ordered Al0.75Ga0.25Te0.5Se0.25S0.25, 2D form by PBE (remark: doubtful: it includes the strain energy of another functional's geometry) → alloy formation energy referenced to the corresponding Ga4Te2SeS and Al4Te2SeS sheets -8.271 meV atom⁻¹